Calculated properties

Within r²SCAN, the (0001) surface of SrCa2Ag2Al7 in R-3m (ending in half a plane of Al over Ca) is found to have an outer atoms move out from slab middle (Al) of -0.16 Å.
tetragonal TiCr2Mn3 in P4/mmm, tetragonal was studied in r2SCAN + SOC, where its orbital moments (spins along c, Ti) equals -0.013 μB.